HSE06 + SOC run on Ca3Al2As4 [C2/c] finished: thermopower S (undoped, best-conducting direction, 900 K) = 519 uV/K, intrinsic S at T = 900 K along the principal axis with the second-largest σ = 239 uV/K, thermoelectric power of the undoped crystal along its least conducting principal axis at 900 K = 54 uV/K